Calculated properties

monoclinic Zn2Eu2P3 (space group C2/m)
functional: DFT (PBE)
total spin moment per formula unit: 13.90 μB

monoclinic AlLaCaSiN4 (space group P2_1)
functional: hybrid DFT (HSE06)
total spin moment per formula unit: 0.00 μB

trigonal Al4Ti8CN3 (space group P-3m1)
functional: r²SCAN+rVV10
total spin moment per formula unit: 0.00 μB

PtCoAl (space group I4mm)
functional: DFT (PBE)
remark: another spin order may be lower
total spin moment per formula unit: 0.94 μB

orthorhombic Al2FeLa3O9 (space group Cmmm)
functional: DFT (LDA)
remark: another spin order may be lower
total spin moment per formula unit: 1.29 μB

orthorhombic Al5Co6Fe (space group Cmmm)
functional: DFT (r2SCAN)
total spin moment per formula unit: 0.00 μB

monoclinic VCrO4 (space group Cc)
functional: r²SCANh
total spin moment per formula unit: 3.0 μB

zinc-blende MnSe (space group F-43m)
functional: RPBE
remark: not the ground state
total spin moment per formula unit: 4.94 μB

tetragonal SnMn2Se4 (space group I-42m)
functional: DFT (LDA)
total spin moment per formula unit: 0.00 μB

monoclinic InLiSi2As4 (space group Pc)
functional: r²SCAN+rVV10
total spin moment per formula unit: 0.00 μB

hexagonal CdTi2 (space group P6_3/mmc)
functional: hybrid DFT (HSE06)
remark: another spin order may be lower
total spin moment per formula unit: 2.14 μB

trigonal CrLiS2 (space group P-3m1)
functional: rev-vdW-DF2
remark: other calculations of this phase find no net moment
total spin moment per formula unit: 3.0 μB

rhombohedral Al3ScC2O2 (space group R-3m)
functional: DFT (r2SCAN)
total spin moment per formula unit: 0.00 μB

BiVO4 (space group R3m)
functional: DFT (r2SCAN)
total spin moment per formula unit: 0.00 μB

rhombohedral NeSi3O6 (space group R-3m)
functional: DFT (r2SCAN)
total spin moment per formula unit: 0.00 μB

tetragonal CoRb2Cl2F4 (space group I4/mmm)
functional: r²SCAN+U
remark: the magnetic order is undecided
total spin moment per formula unit: 0.00 μB

triclinic TaAgCl7 (space group P1)
functional: r²SCAN+rVV10
total spin moment per formula unit: 0.00 μB

tetragonal AlCuCo6 (space group P4/mmm)
functional: DFT (PBEsol)
remark: another spin order may be lower
total spin moment per formula unit: 8.99 μB

2H-CuYO2 (space group P6_3/mmc)
functional: r²SCAN+U+rVV10
total spin moment per formula unit: 0.00 μB

rhombohedral LuGdO3 (space group R-3)
functional: hybrid DFT (HSE06)
total spin moment per formula unit: 0.00 μB

CaMn2O6 (space group C2/m)
functional: r²SCAN+U
total spin moment per formula unit: 0.00 μB

tetragonal Ag4CoFePd6 (space group I4/mmm)
functional: rVV10
remark: not the ground state
total spin moment per formula unit: 6.02 μB

RuRhCo2 (space group Cm)
functional: DFT (PBEsol)
remark: another spin order may be lower
total spin moment per formula unit: 3.07 μB

cubic SnHfOs2 (space group Fm-3m)
functional: r²SCAN+rVV10
total spin moment per formula unit: 0.00 μB

tetragonal HgK2SiO4 (space group I-4)
functional: DFT (r2SCAN)
total spin moment per formula unit: 0.00 μB

rock-salt NdP
functional: r²SCAN+rVV10
remark: 4f moments left out
total spin moment per formula unit: 0.00 μB

MgLa2FeSeS5 (space group P1)
functional: hybrid DFT (HSE06)
remark: another spin order may be lower
total spin moment per formula unit: 2.0 μB

orthorhombic Zn4RbSb4 (space group Cmmm)
functional: r²SCAN+rVV10
total spin moment per formula unit: 0.00 μB

tetragonal SnSe2 (space group P4_2/nmc)
functional: HSE06+D3
total spin moment per formula unit: 0.00 μB

Fe3Sb4O6F6 (space group I-43m)
functional: PBE+U
remark: another spin order may be lower
total spin moment per formula unit: 12.01 μB

zircon-type CrGdO4
functional: DFT (PBEsol)
total spin moment per formula unit: 8.00 μB

rhombohedral Bi2Pb3 (space group R-3m)
functional: r²SCAN+rVV10
total spin moment per formula unit: 0.00 μB